Calculated properties

Crystal & Symmetry & Case & Functional & Result \\
\hline
TiSiC$_2$ & P6$_3$mc & at the lattice parameters of HfSiC$_2$ & GLLB-SC & calculated smallest direct gap 2.291 eV \\
ScZrTi2Sb2 & I4mm & - & r²SCAN & mean Bader charge (Sc) 1.44 e; mean Bader charge (Zr) 1.15 e; mean Bader charge (Ti) 0.69 e; mean Bader charge (Sb) -1.98 e \\
Cu2FeF6 & P21/c & - & HSE06 & calculated least direct gap 1.48 eV \\
Cs2Cd3I8 & Cm & - & r2SCAN+rVV10 & electrons per atom (filled shells, Cs 5p) 6.0; band centre from the valence band top (filled shells, Cs 5p) -7.19 eV; electrons per atom (filled shells, Cd 4d) 10; band centre from the valence band top (filled shells, Cd 4d) -7.72 eV; electrons per atom (filled shells, I 5p) 5.6; band centre from the valence band top (filled shells, I 5p) -1.18 eV \\